* ZnPt$_{3}$Hf$_{2}$ [P4mm, tetragonal]: r2SCAN R(450 nm) 45 %, R(550 nm) 45 %, R(633 nm) 42 %, R(650 nm) 42 %
* PdRhBa$_{4}$ [C2/c, monoclinic]: r2SCAN+rVV10 modulus of rigidity (G) 7.7 GPa, Young's modulus 19.0 GPa, Poisson ratio 0.24, theoretical density 5.02 g/cm^3, bulk modulus (K) 10.3 GPa, universal elastic anisotropy index 1.4
* tetragonal Nb$_{3}$Si$_{2}$ (100) on cubic SrS (100): r2SCAN+rVV10 (remark: this method failed a lab check: work of separation) work per unit area to separate the interface into two free surfaces 1.20 J m⁻²
* Mg6In2C [P4/mmm]: HSE06 cell volume per atom 20.0 Å³/atom
* Mo$_{2}$CaO$_{4}$ [Fd$\bar{3}$m, cubic]: r2SCAN+U energy offset ΔE to the next same-spin valence band 0.00 eV
* NiTaRb$_{2}$S$_{4}$ [Fddd, orthorhombic]: r2SCAN+rVV10 Ni-projected spin moment magnitude from a calculation with spin-orbit coupling 0.82 μ_B, total spin magnetic moment with spin-orbit coupling 1.00 μB per formula unit
* TaSi [I4$_{1}$/amd, tetragonal]: HSE06 (remark: doubtful: it includes the strain energy of another functional's geometry) E$_{f}$ -0.21 eV/atom
* Ru$_{7}$W [P$\bar{6}$m2, hexagonal]: r2SCAN zero-point lattice expansion ΔV/V 0.27 % of volume, volume V at T = 300 K 13.86 Å³/atom, density at 300 K 13.35 g/cm^3, static bulk modulus B$_{0}$ 334 GPa, modulus of hydrostatic compression at a temperature of 0 K 330 GPa, modulus of hydrostatic compression at a temperature of 300 K 325 GPa